Simulation summary

Compound  Symmetry  Case  Method  Remark  Result
AuTe2Cl  Cmcm  n-type carriers  r2SCAN + SOC  The undoped crystal's own electrons and holes change the coefficient by 10 μV/K or more up to 10²⁰ per cm³ at 300 K, up to 10²¹ at 600 K and up to 10²¹ at 900 K, and the second set's often at heavier doping and lower temperature too. Those values hang on the overlap, and on giving electrons and holes the same relaxation time. r2SCAN can close a real gap. HSE06 gives these bands no gap  Seebeck coefficient at 300 K (doping 1e+18 per cm³) -3 μV/K; Seebeck coefficient at 300 K (doping 1e+20 per cm³) -8 μV/K; Seebeck coefficient at 300 K (doping 1e+21 per cm³) -57 μV/K
WTeO6  R-3  n-type carriers  r2SCAN + SOC  -  Seebeck coefficient at 300 K (doping 1e+18 per cm³) -530 μV/K; Seebeck coefficient at 300 K (doping 1e+19 per cm³) -334 μV/K; Seebeck coefficient at 300 K (doping 1e+20 per cm³) -152 μV/K; Seebeck coefficient at 300 K (doping 1e+21 per cm³) -42 μV/K
calcium thiogallate (CaGa2S4)  Cccm  n-type carriers  HSE06 + SOC  -  Seebeck coefficient at 300 K (doping 1e+18 per cm³) -517 μV/K; Seebeck coefficient at 300 K (doping 1e+19 per cm³) -321 μV/K; Seebeck coefficient at 300 K (doping 1e+20 per cm³) -147 μV/K
zeta-vanadium pentoxide  -  p-type carriers  r2SCAN + SOC  The holes are so heavy that they may hop rather than move in bands, which the calculation assumes  Seebeck coefficient at 300 K (doping 1e+18 per cm³) 722 μV/K; Seebeck coefficient at 300 K (doping 1e+19 per cm³) 523 μV/K; Seebeck coefficient at 300 K (doping 1e+20 per cm³) 324 μV/K; Seebeck coefficient at 300 K (doping 1e+21 per cm³) 115 μV/K
SnMg2F6  P-31m  p-type carriers  r2SCAN + SOC  -  Seebeck coefficient at 300 K (doping 1e+18 per cm³) 595 μV/K; Seebeck coefficient at 300 K (doping 1e+19 per cm³) 398 μV/K; Seebeck coefficient at 300 K (doping 1e+20 per cm³) 210 μV/K; Seebeck coefficient at 300 K (doping 1e+21 per cm³) 85 μV/K
chalcopyrite CuInS2  I-42d  electrons  HSE06 + SOC  -  Seebeck coefficient at 300 K (doping 1e+18 per cm³) -250 μV/K; Seebeck coefficient at 300 K (doping 1e+19 per cm³) -93 μV/K; Seebeck coefficient at 300 K (doping 1e+20 per cm³) -27 μV/K
FePTe  P2_1/c  p-type carriers  r2SCAN + SOC  The undoped crystal's own electrons and holes change the coefficient by 10 μV/K or more up to 10¹⁹ per cm³ at 900 K, and the second set's often at heavier doping and lower temperature too. Those values, of which some even have their sign reversed, hang on the gap, and on giving electrons and holes the same relaxation time. r2SCAN usually makes a gap too narrow  Seebeck coefficient at 300 K (doping 1e+18 per cm³) 685 μV/K; Seebeck coefficient at 300 K (doping 1e+19 per cm³) 488 μV/K; Seebeck coefficient at 300 K (doping 1e+20 per cm³) 304 μV/K; Seebeck coefficient at 300 K (doping 1e+21 per cm³) 151 μV/K
ordered Mg0.5Cd0.5Te  Pmc2_1  n-type carriers  HSE06 + SOC  -  Seebeck coefficient at 300 K (doping 1e+18 per cm³) -257 μV/K; Seebeck coefficient at 300 K (doping 1e+19 per cm³) -96 μV/K; Seebeck coefficient at 300 K (doping 1e+20 per cm³) -25 μV/K
MgSnF4  P-1  electrons  r2SCAN + SOC  -  Seebeck coefficient at 300 K (doping 1e+18 per cm³) -665 μV/K; Seebeck coefficient at 300 K (doping 1e+19 per cm³) -467 μV/K; Seebeck coefficient at 300 K (doping 1e+20 per cm³) -275 μV/K; Seebeck coefficient at 300 K (doping 1e+21 per cm³) -109 μV/K
Ni4Ti2HfAs4  Pm  p-type carriers  HSE06 + SOC  -  Seebeck coefficient at 300 K (doping 1e+18 per cm³) -3 μV/K; Seebeck coefficient at 300 K (doping 1e+19 per cm³) -2 μV/K; Seebeck coefficient at 300 K (doping 1e+20 per cm³) 3 μV/K; Seebeck coefficient at 300 K (doping 1e+21 per cm³) 25 μV/K
Ag2HgSiS4  I-42m  electrons  r2SCAN + SOC  The undoped crystal's own electrons and holes change the coefficient by 10 μV/K or more up to 10¹⁸ per cm³ at 900 K, and the second set's often at heavier doping and lower temperature too. Those values hang on the gap, and on giving electrons and holes the same relaxation time. r2SCAN usually makes a gap too narrow. HSE06 gives these bands a gap of 1.53 eV  Seebeck coefficient at 300 K (doping 1e+18 per cm³) -288 μV/K; Seebeck coefficient at 300 K (doping 1e+19 per cm³) -119 μV/K; Seebeck coefficient at 300 K (doping 1e+20 per cm³) -34 μV/K
CrSr2O5  C2/m  p-type carriers  HSE06 + SOC  -  Seebeck coefficient at 300 K (doping 1e+18 per cm³) 701 μV/K; Seebeck coefficient at 300 K (doping 1e+19 per cm³) 503 μV/K; Seebeck coefficient at 300 K (doping 1e+20 per cm³) 305 μV/K; Seebeck coefficient at 300 K (doping 1e+21 per cm³) 109 μV/K